formula & space group & functional & wavenumber ν̃ of the most intense IR line [cm-1] & I$_{IR}$ of the strongest band [km/mol] & IR intensity summed over all modes [km/mol] & highest LO frequency of the IR-active modes [cm-1] \\
\hline
Cs2NiFe(CN)6 & Fm-3m & r2SCAN and HSE06 & 2131 & 3647 & 4723 & 2149 \\